r2SCAN+rVV10 gives Cs4CrSiP4 (space group C2/m) a net magnetic moment μ of 0.00 μB/atom.
r2SCAN+rVV10 gives FMgO3P (space group R-3) a net magnetic moment μ of 0.00 μB/atom.